DFT results

1. orthorhombic O4 Pb2 Si1 (Pnma): DFT (PBEsol) volume of the unit cell 417.4 Å³, number of atoms in the cell 28
2. FeIn2Te4 (P-3m1): r2SCAN+rVV10 volume of the unit cell (Z = 1) 228.1 Å³
3. tetragonal Al1 Br4 Li1 (P-4m2): PET-OMat-S+D3(BJ) (machine-learned potential) volume of the unit cell (6 atoms) 145.3 Å³
4. rhombohedral Ge2 Sn3 (R-3m): GFN1-xTB (tight binding) volume of the unit cell (hexagonal axes) 885.0 Å³, number of formula units Z 6